DFT results

Formula; Symmetry; System; Method; Remark; Calculated smallest direct gap [eV]
Al4ZrGeS10; Amm2; +0.5% biaxial strain in the (100) plane; DFT (PBEsol); -; 0.731
trigonal Y2SSeH2; P-3m1; (11-20)-oriented surface, t_film = 5.6 Å; hybrid DFT (HSE06); -; 2.606
orthorhombic BeZnTe2; Pmc2_1; -; HSE03; -; 2.520
trigonal Zn3S2Se; P31m; (10-10)-oriented surface, t_film = 11.5 Å; DFT (PBEsol); -; 2.282
trigonal GeSSe; P3m1; -; HSE06+D3(BJ); doubtful; 1.039
tetragonal Cu4UO5; I4/m; -; DFT (PBEsol); -; 0.420
rhombohedral ordered GaP0.8Sb0.2; R3m; under 6 GPa pressure; GW (G₀W₀@r2SCAN); doubtful; 0.932
monoclinic BaSiP2O8; C2/m; uniaxial [010] strain of -1%; rSCAN; -; 6.222